Calculated properties

formula & functional & remark & constant-volume specific heat (harmonic approximation, 100 K) [J/(g K)] & constant-volume specific heat (harmonic approximation, 150 K) [J/(g K)] & constant-volume specific heat (harmonic approximation, 200 K) [J/(g K)] & constant-volume specific heat (harmonic approximation, 250 K) [J/(g K)] & constant-volume specific heat (harmonic approximation, 300 K) [J/(g K)] & constant-volume specific heat (harmonic approximation, 400 K) [J/(g K)] \\
\hline
glassy Hf–Lu–Zr–O (12.4 at.% Hf, 12 at.% Lu, 11 at.% Zr and 64.7 at.% O) & r2SCAN+rVV10 & a learned potential made the glass & 0.130 & 0.193 & 0.243 & 0.279 & 0.305 & 0.337 \\
amorphous La61Nb39 oxide & r2SCAN+rVV10 & a learned potential made the glass & 0.181 & 0.258 & 0.313 & 0.352 & 0.380 & 0.414 \\
glassy B–Mg–Si–O (21.3 at.% B, 17 at.% Mg, 4.3 at.% Si and 57.4 at.% O) & r2SCAN+rVV10 & a learned potential made the glass & 0.314 & 0.497 & 0.650 & 0.776 & 0.881 & 1.04 \\
melt-quenched amorphous CaZrBP (atomic ratio Ca:Zr:B:P = 68:20:7:5) & r²SCAN & a learned potential made the glass; the alloy has partly unmixed & 0.369 & 0.432 & 0.462 & 0.480 & 0.490 & 0.503 \\